## Zr3N2O3 (Cmc21)
WC results
unit-cell volume: 457.0 Å³
number of atoms in the cell: 32

## magnesium selenide (Pm-3n)
r2SCAN+rVV10 results
conventional cell volume: 385.9 Å³
number of atoms in the cell: 12

## Y3Sc3Al2N8 (yttrium scandium aluminum nitride) (R3m)
HISS+SOC results
unit cell volume (hexagonal axes): 558.1 Å³
number of formula units Z: 3
volume per atom: 11.63 Å³

## cubic BaF2 (Fm-3m)
CHGNet 0.3.0 (machine-learned potential) results
volume of the unit cell: 246.7 Å³
number of formula units Z: 4

## MoCo2 (Cmcm)
GGA-PBEsol results
volume of the conventional unit cell: 139.6 Å³
number of formula units Z: 4
volume per atom: 11.63 Å³

## K6GeBr8 (R-3)
r2SCAN+rVV10 results
volume of the conventional unit cell (hexagonal axes, Z = 3): 1496 Å³
volume per atom: 33.25 Å³

## Pb5In3 (P3m1)
PET-OMat-S (machine-learned potential) results
volume of the unit cell: 245.9 Å³
number of formula units Z: 1
volume per atom: 30.74 Å³

## Sr2SnSbS5 (Cmc2_1)
r2SCAN+rVV10 results
unit cell volume (36 atoms): 904.7 Å³